- glassy Co84Zr16 (at.%): r²SCAN (remark: a learned potential made the glass; some cells are partly ordered; this method failed its lab check) phonon contribution to the thermal conductivity at 300 K 0.87 W/m-K
- glassy Fe78Zr10B12 (at.%): r²SCAN (remark: a learned potential made the glass; this method failed its lab check) phonon contribution to the thermal conductivity at 300 K 0.84 W/m-K
- amorphous Co69Fe17Ta14: r²SCAN (remark: a learned potential made the glass; some cells are partly ordered; this method failed its lab check) phonon contribution to the thermal conductivity at 300 K 0.70 W/m-K